DFT results

GGA-PBEsol gives intermetallic Rh$_{3}$In (I4/mmm) a cell volume of 118.6 Å³ and a number of formula units Z of 2.

MS-B86bl predicts that Ga$_{6}$P$_{5}$Sb (P3m1) has a cell volume of 261.7 Å³ and a number of formula units Z of 1.

GGA-PBEsol predicts that the scandium gallium aluminum oxide ScGa$_{2}$AlO$_{6}$ (C2/c) has a cell volume of 429.9 Å³ and a number of formula units Z of 4.

GGA-PBEsol gives Rb$_{2}$K$_{2}$AuBr$_{2}$Cl (P2/m) a cell volume of 292.1 Å³, a number of formula units Z of 1 and a volume per atom of 36.52 Å³.